Calculated properties

B1 Be2 Cu1 S4 in I4̄ by HSEsol → computed smallest direct gap 2.95 eV, calculated density 3.27 g cm⁻³, energy relative to the most stable decomposition products 40 meV atom⁻¹
pyrochlore dysprosium titanate by hybrid DFT (HSE06) (remark: 4f levels left out) → computed smallest direct gap 4.51 eV
K1 O6 Ta1 Te1 in P3̄1c by DFT (r2SCAN) → computed smallest direct gap 3.13 eV, computed Eg^SOC 3.03 eV
scheelite-type yttrium chromate(V) by r²SCAN+U → computed smallest direct gap 0.86 eV
K3AgMgCl6 in R-3m by hybrid DFT (HSE06) → computed smallest direct gap 4.91 eV, computed Eg^SOC 4.84 eV
In5 La3 O12 in Ia3̄d by hybrid DFT (HSE06) → computed smallest direct gap 3.67 eV, computed Eg^SOC 3.65 eV
Be1 O6 V2 in P1̄ by r²SCAN+U → computed smallest direct gap 3.18 eV
KPb2CeBr8 in P2/m by hybrid DFT (HSE06) → computed smallest direct gap 3.92 eV
H3 O8 Rb1 S2 in P2₁/c by hybrid DFT (HSE06) → computed smallest direct gap 7.75 eV, computed Eg^SOC 7.73 eV
Cl1 In1 Pb1 S2 in P2₁/m by hybrid DFT (HSE06) → computed smallest direct gap 2.62 eV, computed Eg^SOC 2.24 eV, computed SOC-corrected minimum direct gap 2.54 eV
HfGe(BO3)2 in R-3 by hybrid DFT (HSE06) → computed smallest direct gap 5.05 eV, computed Eg^SOC 4.94 eV, computed SOC-corrected minimum direct gap 5.03 eV
Br8 Mn1 Na3 Tl3 in R3̄m by hybrid DFT (HSE06) → computed smallest direct gap 3.86 eV, computed Eg^SOC 3.33 eV
BZBP in Pmn2₁ by hybrid DFT (HSE06) → computed smallest direct gap 6.82 eV, computed Eg^SOC 6.79 eV
barium oxide in P4/nmm by hybrid DFT (HSE06) → computed smallest direct gap 4.90 eV, computed Eg^SOC 4.82 eV; vs experimental value: BaO (Fm-3m): band gap 4.2 eV (single crystal); BaO (NaCl type, Fm-3m): smallest direct gap 3.98 eV (single crystal, 2 K, direct gap at X point)
Mn4 O7 Si1 in P6₃ by r²SCAN+U → computed smallest direct gap 1.56 eV
BaCm₂O₄ in Pnma by DFT (r2SCAN) → computed smallest direct gap 2.55 eV